Simulation summary

orthorhombic Ra2PuN3 (Cmcm) | r2SCAN shifted to the HSE06 gap | computed onset above band gap: 0.27 eV | onset of direct absorption at 10 per μm: 1.46 eV | direct absorption at 589 nm: 10 per μm | efficiency of an ideal solar cell 0.5 μm thick by direct absorption: 23.8 %
orthorhombic Fe2ScOsO8 (Cmmm) | r2SCAN+U shifted to the HSE06 gap | computed onset above band gap: 0.03 eV | onset of direct absorption at 10 per μm: 1.85 eV | direct absorption at 589 nm: 46 per μm | efficiency of an ideal solar cell 0.5 μm thick by direct absorption: 31.7 %
monoclinic Na4Co3PaO8 (C2/m) | r2SCAN+U shifted to the HSE06 gap | computed onset above band gap: 0.05 eV | onset of direct absorption at 10 per μm: 2.95 eV | direct absorption at 589 nm: 0.00 per μm | efficiency of an ideal solar cell 0.5 μm thick by direct absorption: 15.6 %
monoclinic Tl4InBr7 (C2/m) | r2SCAN+rVV10 shifted to the HSE06 gap | computed onset above band gap: 0.44 eV | onset of direct absorption at 10 per μm: 4.27 eV | direct absorption at 589 nm: 0.00 per μm | efficiency of an ideal solar cell 0.5 μm thick by direct absorption: 5.2 %
BaP2 (C2/m) | r2SCAN+rVV10 shifted to the HSE06 gap | computed onset above band gap: 0.20 eV | efficiency of an ideal solar cell 0.5 μm thick by direct absorption: 8.2 %
monoclinic OsO2F3 (Pc) | r2SCAN+rVV10 shifted to the HSE06 gap | computed onset above band gap: 0.00 eV | onset of direct absorption at 10 per μm: 2.39 eV | direct absorption at 589 nm: 0.00 per μm | efficiency of an ideal solar cell 0.5 μm thick by direct absorption: 12.8 %
rhombohedral Cr2Te2Se (R-3m) | r2SCAN+rVV10 shifted to the HSE06 gap | computed onset above band gap: 0.81 eV | onset of direct absorption at 10 per μm: 1.71 eV | direct absorption at 589 nm: 24 per μm | efficiency of an ideal solar cell 0.5 μm thick by direct absorption: 11.0 %
triclinic Tl2SiSe3 (P-1) | r2SCAN+rVV10 shifted to the HSE06 gap | computed onset above band gap: 0.36 eV | onset of direct absorption at 10 per μm: 2.72 eV | direct absorption at 589 nm: 0.00 per μm | efficiency of an ideal solar cell 0.5 μm thick by direct absorption: 13.0 %
TlUTe2Br (P21/m) | r2SCAN+rVV10 shifted to the HSE06 gap | computed onset above band gap: 0.34 eV | onset of direct absorption at 10 per μm: 1.97 eV | direct absorption at 589 nm: 13 per μm | efficiency of an ideal solar cell 0.5 μm thick by direct absorption: 23.7 %
hexagonal KBaBi (P6_3/mmc) | r2SCAN shifted to the HSE06 gap+SOC | computed onset above band gap: 0.61 eV | onset of direct absorption at 10 per μm: 1.49 eV | direct absorption at 589 nm: 26 per μm | efficiency of an ideal solar cell 0.5 μm thick by direct absorption: 1.7 %
rhombohedral KMg2Cd2As3 (R-3m) | r2SCAN+rVV10 shifted to the HSE06 gap | computed onset above band gap: 0.05 eV | onset of direct absorption at 10 per μm: 2.04 eV | direct absorption at 589 nm: 11 per μm | efficiency of an ideal solar cell 0.5 μm thick by direct absorption: 26.6 %
1T-stannic selenide | r2SCAN+rVV10 shifted to the HSE06 gap | computed onset above band gap: 0.56 eV | onset of direct absorption at 10 per μm: 2.14 eV | direct absorption at 589 nm: 8.5 per μm | efficiency of an ideal solar cell 0.5 μm thick by direct absorption: 16.2 %
monoclinic BaTe2 (barium ditelluride) (C2/m) | r2SCAN+rVV10 shifted to the HSE06 gap | computed onset above band gap: 0.13 eV | onset of direct absorption at 10 per μm: 1.83 eV | efficiency of an ideal solar cell 0.5 μm thick by direct absorption: 19.0 %
Li4Sr3As2P2 (Immm) | r2SCAN shifted to the HSE06 gap | computed onset above band gap: 1.14 eV | onset of direct absorption at 10 per μm: 3.02 eV | direct absorption at 589 nm: 4.8 per μm | efficiency of an ideal solar cell 0.5 μm thick by direct absorption: 8.9 %
NaCr2AmO8 (I-4m2) | r2SCAN shifted to the HSE06 gap | computed onset above band gap: 0.03 eV | onset of direct absorption at 10 per μm: 3.12 eV | direct absorption at 589 nm: 0.00 per μm | efficiency of an ideal solar cell 0.5 μm thick by direct absorption: 15.6 %
Y6RhO12 (R-3) | r2SCAN shifted to the HSE06 gap | computed onset above band gap: 0.03 eV | onset of direct absorption at 10 per μm: 1.47 eV | direct absorption at 589 nm: 34 per μm | efficiency of an ideal solar cell 0.5 μm thick by direct absorption: 31.9 %
monoclinic KPuVO5 (C2/c) | r2SCAN shifted to the HSE06 gap | computed onset above band gap: 0.51 eV | onset of direct absorption at 10 per μm: 3.16 eV | direct absorption at 589 nm: 0.00 per μm | efficiency of an ideal solar cell 0.5 μm thick by direct absorption: 3.4 %
monoclinic La2ScCrS6 (P2_1/c) | r2SCAN shifted to the HSE06 gap | computed onset above band gap: 0.14 eV | onset of direct absorption at 10 per μm: 2.81 eV | direct absorption at 589 nm: 0.25 per μm | efficiency of an ideal solar cell 0.5 μm thick by direct absorption: 18.2 %
triclinic RbMn5S8 (P1) | r2SCAN shifted to the HSE06 gap | computed onset above band gap: 0.18 eV | onset of direct absorption at 10 per μm: 1.47 eV | direct absorption at 589 nm: 26 per μm | efficiency of an ideal solar cell 0.5 μm thick by direct absorption: 27.2 %
Cu6NbVTe8 (P-42m) | r2SCAN+rVV10 shifted to the HSE06 gap | computed onset above band gap: 0.33 eV | onset of direct absorption at 10 per μm: 1.90 eV | direct absorption at 589 nm: 28 per μm | efficiency of an ideal solar cell 0.5 μm thick by direct absorption: 23.0 %
aragonite-type europous carbonate | r2SCAN shifted to the HSE06 gap | computed onset above band gap: 0.09 eV | onset of direct absorption at 10 per μm: 3.32 eV | direct absorption at 589 nm: 0.00 per μm | efficiency of an ideal solar cell 0.5 μm thick by direct absorption: 9.5 %
monoclinic Rb2CoPt2S4 (C2/m) | r2SCAN+rVV10 shifted to the HSE06 gap | computed onset above band gap: 0.27 eV | onset of direct absorption at 10 per μm: 2.37 eV | direct absorption at 589 nm: 0.00 per μm | efficiency of an ideal solar cell 0.5 μm thick by direct absorption: 14.6 %
monoclinic C6H20I4N2O2Pb (P2_1/c) | r2SCAN+rVV10 shifted to the HSE06 gap | computed onset above band gap: 0.03 eV | onset of direct absorption at 10 per μm: 3.09 eV | direct absorption at 589 nm: 0.00 per μm | efficiency of an ideal solar cell 0.5 μm thick by direct absorption: 10.7 %
monoclinic Pu2(CN2)3 (C2/m) | r2SCAN shifted to the HSE06 gap | computed onset above band gap: 0.24 eV | onset of direct absorption at 10 per μm: 3.44 eV | direct absorption at 589 nm: 0.00 per μm | efficiency of an ideal solar cell 0.5 μm thick by direct absorption: 6.8 %